Computed values

Crystal	Theory	Remark	Result
Fm-3m Ir(110) on F-43m BP(110)	r2SCAN+rVV10 with HSE06 band edges	this method failed a lab check: a barrier's change between two metals on one substrate	n-type Schottky barrier 1.37 eV; p-type Schottky barrier 0.581 eV
amorphous La0.8B0.2O1.5/4H-SiC interface	r2SCAN with hybrid band edges	a learned potential made the glass; this method failed a lab check: barrier for electrons	conduction band discontinuity (insulator minus the semiconductor) 0.566 eV
Fm-3m Au(111) on Pnma YF3(010)	r2SCAN+rVV10 with HSE06 band edges	this method failed a lab check: a barrier's change between two metals on one substrate	n-type Schottky barrier 4.34 eV; p-type Schottky barrier 5.98 eV
Gd3Si5 in contact with AlGaSb2(001)	r2SCAN with HSE06 band edges	this method failed a lab check: a barrier's change between two contacts on one III–V crystal; this method failed a lab check: a barrier's change between two nitrides or other such compounds on Si or Ge; 4f levels left out	n-type Schottky barrier 0.329 eV; p-type Schottky barrier 0.519 eV
YAs in contact with 4H-SiC(000-1)	r2SCAN with HSE06 band edges	this method failed its lab check	n-type Schottky barrier 2.82 eV; p-type Schottky barrier 0.32 eV
Rh(111) on top of ZnTiO3(0001)	r2SCAN+rVV10 with HSE06 band edges	-	n-type Schottky barrier 2.16 eV
Pb(001) on LaAlO3(11−20) (rhombohedral perovskite structure)	r2SCAN+rVV10 with HSE06 band edges	-	n-type Schottky barrier 1.56 eV
FePt(101) contact on ZnSiO3(100)	r2SCAN+rVV10 with HSE06 band edges	this method failed a lab check: a barrier's change between two metals on one substrate	n-type Schottky barrier 1.91 eV; p-type Schottky barrier 3.64 eV
CuAu(101) on top of Cu2O(111)	r2SCAN+rVV10 with HSE06 band edges	-	n-type Schottky barrier 1.11 eV
amorphous La0.7Al0.3O1.5/4H-SiC interface	r2SCAN with hybrid band edges	a learned potential made the glass; this method failed a lab check: barrier for electrons	conduction band discontinuity (insulator minus the semiconductor) 0.411 eV
CrB in contact with Ga2AsP(001)	r2SCAN with HSE06 band edges	this method failed its lab check	n-type Schottky barrier 1.20 eV; p-type Schottky barrier 0.61 eV
1L-SnSe contacted by Rh(111)	r2SCAN+rVV10 with HSE06 band edges	this method failed a lab check: a barrier's change between two contacts, against spectra	n-type Schottky barrier 0.574 eV; p-type Schottky barrier 0.971 eV
Pt3Pb in contact with 3C-SiC(001)	r2SCAN with HSE06 band edges	this method failed its lab check	n-type Schottky barrier 0.63 eV; p-type Schottky barrier 1.59 eV
1L-PtS2 contacted by ZrN(100)	r2SCAN+rVV10 with HSE06 band edges	the sheet didn't stay whole; this method failed a lab check: a barrier's change between two contacts, against spectra	n-type Schottky barrier 1.001 eV; p-type Schottky barrier 1.65 eV
CoSi2(111) contact on SnSe(100) (Pnma)	r2SCAN+rVV10 with HSE06 band edges	this method failed a lab check: a barrier's change between two metals on one substrate	n-type Schottky barrier 0.66 eV; p-type Schottky barrier 0.32 eV
1L-ZrSe2 contacted by As(01-12)	r2SCAN+rVV10 with HSE06 band edges	this method failed a lab check: a barrier's change between two contacts, against spectra	n-type Schottky barrier 0.236 eV; p-type Schottky barrier 0.806 eV